Computed values

[DFT (r2SCAN)] Ta6Pt7 (space group R-3m): bulk modulus B0 = 263 GPa
[MACE-MPA-0 (machine-learned potential)] ScRh2Ga (space group Cmcm): bulk modulus B0 = 125 GPa
[DFT-PBEsol] Ga3BNP3 (space group Amm2): bulk modulus B0 = 117 GPa
[DFT (r2SCAN)] La2Pt3AuGe4 (space group P-4m2): bulk modulus B0 = 129 GPa
[DFT (r2SCAN)] Ba2IrO3 (space group Immm): bulk modulus B0 = 109 GPa
[DFT (r2SCAN)] SnTaNbO6 (space group P-31c): bulk modulus B0 = 101 GPa
[DFT (r2SCAN)] La3Zn2Al (space group P-3m1): bulk modulus B0 = 48 GPa
[r2SCAN+rVV10] RuRh2 (space group I4/mmm): bulk modulus B0 = 309 GPa
[DFT (r2SCAN)] Al4Ge3O12 (space group C2/m): bulk modulus B0 = 208 GPa
[DFT (r2SCAN)] Pt5GeAs (space group P4/mmm): bulk modulus B0 = 202 GPa
[DFT (r2SCAN)] β-MgAgSb (space group P4/nmm): bulk modulus B0 = 62 GPa
[DFT (r2SCAN)] BaNd2O4 (space group Pnma): bulk modulus B0 = 102 GPa
[DFT (r2SCAN)] La2YScP4 (space group P2/m): bulk modulus B0 = 84 GPa
[DFT (r2SCAN)] K4Nb3O10 (space group I4/mmm): bulk modulus B0 = 114 GPa
[PET-OMat-S (machine-learned potential)] TaPd5Al4 (space group P4/mmm): bulk modulus B0 = 157 GPa
[DFT (r2SCAN)] Ba2MgAu6Si (space group R-3m): bulk modulus B0 = 67 GPa
[DFT-PBEsol] CoZnAl2 (space group Cmcm): bulk modulus B0 = 118 GPa
[DFT (r2SCAN)] Ag2Zn4Ga (space group C2/m): bulk modulus B0 = 89 GPa
[SevenNet-0 (machine-learned potential)] Ta3Ti3WIr5 (space group Cmm2), 1 + 1 superlattice (remark: doubtful: it relaxed to a cell whose proportions differ from the given one's by over 8%): bulk modulus B0 = 217 GPa
[DFT (r2SCAN)] Sr2Pt3AgSi4 (space group P-4m2): bulk modulus B0 = 118 GPa
[PET-MAD-S 1.6 (machine-learned potential)] TiWPtAl3 (space group Amm2): bulk modulus B0 = 159 GPa
[r2SCAN+rVV10] HgPt2Te3 (space group P-3m1): bulk modulus B0 = 60 GPa
[DFT (r2SCAN)] La2IrPd3Ge4 (space group P-4m2): bulk modulus B0 = 118 GPa
[r2SCAN+rVV10] Tl2CdSiTe4 (space group I-42m): bulk modulus B0 = 28 GPa